DFT results

Crystal & Symmetry & Case & experiment & Theory & Result \\
\hline
Al2NiRu2Ti & Cmmm & - & - & HSE & lowest optical phonon frequency at Γ (imaginary shown as negative) 174.9 cm⁻¹ \\
ZnPbSe2 & Pmn2_1 & - & - & GGA-PBEsol & lowest optical phonon frequency at Γ (imaginary shown as negative) 27.31 cm⁻¹; mean clamped-ion dielectric constant 10.04; Tr(κL)/3 at 300 K 1.190 W m⁻¹ K⁻¹; directionally averaged lattice thermal conductivity at 300 K without isotope scattering 1.203 W m⁻¹ K⁻¹; n∞ (orientational average) 3.168 \\
In2Al2PAs3 & P-4m2 & -1% biaxial strain in the (110) plane & - & rev-vdW-DF2 & lowest optical phonon frequency at Γ (imaginary shown as negative) 56.81 cm⁻¹ \\
GaMn2Si & P4/mmm & - & - & GGA-PBEsol & lowest optical phonon frequency at Γ (imaginary shown as negative) 139.4 cm⁻¹ \\
Ag8Al & I4/mmm & +1.5% biaxial strain in the (110) plane & - & r²SCAN & lowest optical phonon frequency at Γ (imaginary shown as negative) 73.30 cm⁻¹ \\
Co2Si & P-62m & - & - & GGA-PBEsol & lowest optical phonon frequency at Γ (imaginary shown as negative) 109.7 cm⁻¹ \\
IrBa2 & P6_3mc & - & - & GGA-PBEsol & lowest optical phonon frequency at Γ (imaginary shown as negative) 10.84 cm⁻¹; ρph(300 K) in the ab plane 70.22 micro-ohm cm; phonon-limited resistivity along the c axis at 300 K 59.29 micro-ohm cm; electron-phonon coupling strength λ 0.442; conduction-electron mean free path at 300 K 4.408 nm \\
CdMgSSe & P3m1 & under biaxial strain of +2% in the (0001) plane & - & r²SCAN & lowest optical phonon frequency at Γ (imaginary shown as negative) 29.08 cm⁻¹; mean clamped-ion dielectric constant 4.836; n∞ (orientational average) 2.199 \\
V2NbNi & P4/mmm & - & - & GGA-PBEsol & lowest optical phonon frequency at Γ (imaginary shown as negative) 134.4 cm⁻¹ \\
YRbSeTe & R3m & - & - & SevenNet-0 (machine-learned potential) & lowest optical phonon frequency at Γ (imaginary shown as negative) 54.09 cm⁻¹ \\
HgBe3Te4 & P-43m & - & - & PET-OMAD-S (machine-learned potential) & lowest optical phonon frequency at Γ (imaginary shown as negative) 48.98 cm⁻¹ \\
W2MoNi & P4/mmm & - & - & HSE & lowest optical phonon frequency at Γ (imaginary shown as negative) 148.7 cm⁻¹ \\
Al3RhIr2 & Cmmm & - & - & PET-OMat-S (machine-learned potential) & lowest optical phonon frequency at Γ (imaginary shown as negative) 104.8 cm⁻¹ \\
ordered Hg0.25Zn0.75Se & P-43m & - & - & r²SCAN & lowest optical phonon frequency at Γ (imaginary shown as negative) 37.77 cm⁻¹ \\
Sn2HfS4Se2 & Cm & under biaxial strain of +1.2% in the (001) plane & - & rVV10 & lowest optical phonon frequency at Γ (imaginary shown as negative) 42.28 cm⁻¹ \\
KCuO & I4/mmm & -1.5% biaxial strain in the (001) plane & - & HSE & lowest optical phonon frequency at Γ (imaginary shown as negative) 60.32 cm⁻¹ \\
Cd3Zn3SeTe5 & P3m1 & - & - & r²SCAN & lowest optical phonon frequency at Γ (imaginary shown as negative) 20.70 cm⁻¹; κL (⊥ c, 300 K) 2.580 W m⁻¹ K⁻¹ \\
HgNa2SiS4 & I-42m & -3% [110] uniaxial strain & - & GGA-PBEsol & lowest optical phonon frequency at Γ (imaginary shown as negative) 39.80 cm⁻¹ \\
AlLuY2S6 & R3 & - & - & r²SCAN & lowest optical phonon frequency at Γ (imaginary shown as negative) 89.22 cm⁻¹; mean clamped-ion dielectric constant 5.994; n∞ (orientational average) 2.448; optical anisotropy Δn (ne − no) -0.017 \\
RbBrF2 & R-3m & -2.25% biaxial strain in the (0001) plane, other dimensions held & - & HISS & lowest optical phonon frequency at Γ (imaginary shown as negative) 78.16 cm⁻¹ \\
ScF3 & Pm-3m & - & refractive index 1.401 (at 589 nm) & r²SCAN & lowest optical phonon frequency at Γ (imaginary shown as negative) 133.5 cm⁻¹; mean clamped-ion dielectric constant 2.122; n∞ (orientational average) 1.456; optical anisotropy Δn (ne − no) 0.000 \\
PbMg2SiAs4 & I-4 & - & - & BEEF-vdW & lowest optical phonon frequency at Γ (imaginary shown as negative) 57.15 cm⁻¹ \\
CuPdBa2 & R3m & - & - & GGA-PBEsol & lowest optical phonon frequency at Γ (imaginary shown as negative) 51.85 cm⁻¹ \\
BeZn2Te3 & Imm2 & - & - & GGA-PBEsol & lowest optical phonon frequency at Γ (imaginary shown as negative) 55.78 cm⁻¹ \\